Computed values

r2SCAN gives Na2CuHgF7 [Imma] a mean atomic volume of 13.2 A^3/atom.
r²SCAN+rVV10 gives PbICl [P-62m] a minimum optical vibrational frequency of -12 cm-1 and a wavenumber of the highest vibrational mode at the Brillouin zone center with TO–LO splitting of 194 cm-1.